Simulation summary

Compound; Symmetry; System; Theory; Remark; Result
amorphous N0.5714Si0.4286; -; F-on-N substitution, mean over sites; r2SCAN meta-GGA; "the same calculation in HSE06 failed its lab check in oxides; a learned potential made the glass"; "(2+/+) CTL above the VBM 0.95 eV; (+/0) CTL above the VBM -0.02 eV; (0/-) CTL above the VBM 2.20 eV; (2+/0) CTL above the VBM 0.47 eV"
Sn3GeO8; Immm; Al on Sn's site, site 4f at 0.25 0.5 0; r2SCAN with HSE06 band edges; -; "(0/-) CTL above the VBM 1.01 eV; (0/-) CTL below the CBM 1.86 eV"
tetragonal MgCd4S5; I-4, No. 82; H in an interstitial position; DD-RSH-CAM; -; "(+/-) CTL above the VBM 2.68 eV; (+/-) CTL below the CBM 0.58 eV"
Ca3Al2Si3O12; Ia-3d; N on O's site; DD-RSH-CAM; further charges may be stable; "(0/-) CTL above the VBM 4.81 eV; (0/-) CTL below the CBM 4.37 eV"